{"compound": "Li₂CoSiO₄", "space_group": "Pmn2₁", "system": "double counting: following, kelvin: 600", "method": "PBEsol+DMFT at 600 K", "average long-lived magnetic moment of the Co atoms from DMFT [μB]": 2.9}